Computed values

Within DFT (r2SCAN), Rh2TbSi2 (space group I4/mmm, tetragonal) is found to have a conventional cell volume (Z = 2) of 162.7 Å³.
InNaCl2 (space group R-3m, rhombohedral) was studied in r2SCAN+rVV10, where its conventional cell volume (hexagonal axes) equals 311.6 Å³ and its number of atoms in the cell equals 12.
Within rev-vdW-DF2, SnGe3Se4 (space group P21/m, monoclinic) is found to have a conventional cell volume of 393.7 Å³ and a number of formula units Z of 2.
Within r2SCAN+rVV10, NiV5 (space group P2/m, monoclinic) is found to have a conventional cell volume of 75.64 Å³ and a number of formula units Z of 1.
Within DFT (PBE), HfPt2CoSi4 (space group Pm) is found to have a conventional cell volume of 123.1 Å³ and a number of formula units Z of 1.
Within hybrid DFT (HSE06), VTa7Zn4Mg4Li4N20 (space group P1, triclinic) is found to have a conventional cell volume of 508.8 Å³ and a number of atoms in the cell of 40.
Within r2SCAN+rVV10, Gd2SnBr2 (space group P-3m1) is found to have a conventional cell volume (5 atoms) of 158.6 Å³ and a volume per atom of 31.72 Å³.
Within r2SCAN+rVV10, Tl2Mg2Te3 (space group R-3m) is found to have a conventional cell volume (hexagonal axes) of 635.0 Å³ and a number of atoms in the cell of 21.